Computed values

r²SCAN+rVV10 run on Y10Sb3Se7 (C2/m) finished: unit-cell volume (Z = 2) = 1017 Å³
PBE run on ordered Sn0.5Ge0.5Te (P4/mmm) finished: unit-cell volume (4 atoms) = 122.4 Å³, volume per atom = 30.61 Å³
PBEsol run on Ag-Cu-Ga compound AgCu2Ga (F-43m) finished: unit-cell volume (Z = 4) = 217.1 Å³
LDA run on BaCa3Te4 (P4/mmm) finished: unit-cell volume = 264.7 Å³, number of formula units Z = 1
HISS run on Gd2Pd4SiGe3 (Amm2) finished: unit-cell volume = 359.4 Å³, number of formula units Z = 2
r²SCAN+rVV10 run on Rb2CeNp2S6 (C2/m) finished: unit-cell volume (22 atoms) = 674.1 Å³
r²SCAN+rVV10 run on LiGdHg30Se8S24 (Cm) finished: unit-cell volume (128 atoms) = 3351 Å³
r²SCAN+rVV10 run on Mo-Pt-Co compound Mo3Pt4Co (Cmm2) finished: unit-cell volume = 234.0 Å³, number of atoms in the cell = 16, volume per atom = 14.63 Å³
r²SCAN run on Ag2Cr3Hf4Si3O24 (R32) finished: unit-cell volume (hexagonal axes) = 1651 Å³, number of formula units Z = 3, volume per atom = 15.29 Å³
r²SCAN run on vanadium sulfide V2S3 (P6_322) finished: unit-cell volume = 323.6 Å³, number of formula units Z = 4
r²SCAN run on cesium zirconium fluoride Cs2ZrF6 (P-3m1) finished: unit-cell volume = 176.7 Å³, number of formula units Z = 1
vdW-DF-C09 run on MoO3-II (P2_1/m) finished: unit-cell volume (Z = 2) = 97.08 Å³
PET-MAD-S 1.6 (machine-learned potential) run on Ga4As3Sb (R3m) finished: unit-cell volume (hexagonal axes) = 583.3 Å³, number of formula units Z = 3, volume per atom = 24.30 Å³
HSE06 run on Cd4MnS4Se (I-4) finished: unit-cell volume = 509.6 Å³, number of atoms in the cell = 20, volume per atom = 25.48 Å³
WC run on Zn4S3Te (R3m) finished: unit-cell volume (hexagonal axes, 24 atoms) = 507.8 Å³
r²SCAN+rVV10 run on lanthanum yttrium gallium oxide LaYGa2O6 (C2/c) finished: unit-cell volume (40 atoms) = 552.8 Å³, volume per atom = 13.82 Å³
r²SCAN run on cesium rhenium nitride Cs2ReN3 (Cc) finished: unit-cell volume = 574.1 Å³, number of formula units Z = 4, volume per atom = 23.92 Å³
r²SCAN run on NaAcPd2 (Fm-3m) finished: unit-cell volume = 378.1 Å³, number of formula units Z = 4
r²SCAN run on lithium magnesium germanide LiMg3Ge8 (R-3m) finished: unit-cell volume (hexagonal axes) = 735.6 Å³, number of formula units Z = 3
rev-vdW-DF2 run on ErAG (Er3Al5O12) finished: unit-cell volume (Z = 8) = 1722 Å³
HSE06+D3(BJ) run on C10H12N2O4 (P-1) finished: unit-cell volume = 247.4 Å³, number of atoms in the cell = 28
PBEsol run on Zr4Si4Te2SeS (I4mm) finished: unit-cell volume (24 atoms) = 462.4 Å³, volume per atom = 19.26 Å³
r²SCAN run on LaSc3Co (Pm-3m) finished: unit-cell volume = 123.1 Å³, number of atoms in the cell = 5
vdW-DF2 run on TaVMoCu (F-43m) finished: unit-cell volume (Z = 4) = 256.7 Å³
PBEsol run on purple plague (Al2Au) (Fm-3m) finished: unit-cell volume (Z = 4) = 217.2 Å³, volume per atom = 18.10 Å³
r²SCAN run on Zn-Cu compound Zn2Cu (P4/nmm) finished: unit-cell volume = 78.62 Å³, number of formula units Z = 2
PET-OMat-S (machine-learned potential) run on Eu-Mg-Au compound EuMg2Au (Cmcm) finished: unit-cell volume (Z = 4) = 400.1 Å³
PET-OMat-S (machine-learned potential) run on Pd-Ga compound Pd3Ga2 (I4/mmm) finished: unit-cell volume = 150.8 Å³, number of formula units Z = 2, volume per atom = 15.08 Å³
r²SCAN run on rhombohedral PbNb2O6 (R3m) finished: unit-cell volume (hexagonal axes) = 1115 Å³, number of atoms in the cell = 81, volume per atom = 13.77 Å³
PBEsol run on ordered Zr0.5Ti0.5B (P2_1/c) finished: unit-cell volume (16 atoms) = 189.6 Å³, volume per atom = 11.85 Å³
SevenNet-0 (machine-learned potential) run on PbGe5C2 (P3m1) finished: unit-cell volume (8 atoms) = 145.3 Å³, volume per atom = 18.16 Å³
PBE+U run on Gd-Pd-Sn compound GdPd2Sn3 (Pbcm) finished: unit-cell volume (Z = 4) = 541.2 Å³